## MnCu5Be2 in I4/mmm
r2SCAN results
mass density: 7.42 g/cm3
cohesion energy: 3.85 eV/atom
DOS at the Fermi level: 0.262 per eV per atom

## Ni9O8F2 in C2/m
r²SCAN+U results
mass density: 6.29 g/cm3
energy relative to competing phases: 40 meV atom⁻¹

## Ru4LaB4 in P42/n
r2SCAN results
mass density: 8.54 g/cm3
energy relative to competing phases: 10 meV atom⁻¹
cohesion energy: 6.51 eV/atom
DOS at the Fermi level: 0.72 per eV per atom

## SnPo in R-3m
r²SCAN+rVV10 results
mass density: 7.78 g/cm3
energy relative to competing phases: -49 meV atom⁻¹
cohesion energy: 3.11 eV/atom
DOS at the Fermi level: 0.05 per eV per atom

## SnAlNaS4 in I-4
r2SCAN results
mass density: 2.75 g/cm3
energy relative to competing phases: 32 meV atom⁻¹
cohesion energy: 3.81 eV/atom

## ScAuBa2O4 in P4/mmm
r2SCAN results
mass density: 6.79 g/cm3

## Fe3Sr2O6Br in Fmm2
r2SCAN results
mass density: 3.83 g/cm3
cohesion energy: 5.18 eV/atom

## MoO5Te in P21
r²SCAN+rVV10 results
mass density: 5.15 g/cm3
energy relative to competing phases: 23 meV atom⁻¹
cohesion energy: 4.91 eV/atom

## KH2Br3 in C2/c
r²SCAN+rVV10 results
mass density: 3.13 g/cm3
energy relative to competing phases: 29 meV atom⁻¹
cohesion energy: 2.50 eV/atom

## InNaTe2 in I-42d
r²SCAN+rVV10 results
mass density: 4.39 g/cm3
energy relative to competing phases: 23 meV atom⁻¹
cohesion energy: 2.90 eV/atom

## ordered Tl4BSe3Br0.5Cl0.5 in R3m
r2SCAN results
mass density: 6.71 g/cm3
cohesion energy: 3.12 eV/atom

## Cd2Pt2Ba in I4/mmm
PBEsol results
mass density: 10.84 g/cm3
DOS at the Fermi level: 0.43 per eV per atom

## LiGeBr3 in R3c
r²SCAN+rVV10 results
mass density: 3.84 g/cm3
energy relative to competing phases: 17 meV atom⁻¹
cohesion energy: 3.04 eV/atom

## PbTiZr in I4/mmm
r2SCAN results
mass density: 8.76 g/cm3
cohesion energy: 4.69 eV/atom
DOS at the Fermi level: 0.54 per eV per atom

## MnCr2O6 in P-1
r²SCAN+U results
mass density: 4.75 g/cm3

## Fe2Sr3O5 in Cmmm
r²SCAN+U results
mass density: 5.32 g/cm3
energy relative to competing phases: 88 meV atom⁻¹

## Ni3CuO4 in I4/mmm
r2SCAN results
mass density: 6.93 g/cm3
energy relative to competing phases: 60 meV atom⁻¹
cohesion energy: 4.66 eV/atom
DOS at the Fermi level: 0.45 per eV per atom

## CuSr2F6 in P21
PBEsol results
mass density: 4.34 g/cm3
measured: CuSr2F6 (P-4b2): density = 4.29 g/cm³ (powder, direct density measurement)

## TaRaCl7 in P312
PBE results
mass density: 3.08 g/cm3
cohesion energy: 3.90 eV/atom

## V2TiB2 in Cmmm
r2SCAN results
mass density: 5.49 g/cm3
energy relative to competing phases: 44 meV atom⁻¹
cohesion energy: 6.01 eV/atom
DOS at the Fermi level: 0.54 per eV per atom

## V3Ag2Na3F22 in P-1
r²SCAN+U+rVV10 results
mass density: 3.43 g/cm3
energy relative to competing phases: 25 meV atom⁻¹

## LiRh2Zn in Fm-3m
r2SCAN results
mass density: 9.00 g/cm3
cohesion energy: 3.69 eV/atom
DOS at the Fermi level: 0.96 per eV per atom

## AuThSi in P-6m2
r2SCAN results
mass density: 11.36 g/cm3
energy relative to competing phases: -27 meV atom⁻¹
cohesion energy: 5.53 eV/atom
DOS at the Fermi level: 0.76 per eV per atom

## Ag4Mg2SmPr in P4/mmm
PBE results
mass density: 7.01 g/cm3
energy relative to competing phases: 3 meV atom⁻¹
DOS at the Fermi level: 1.04 per eV per atom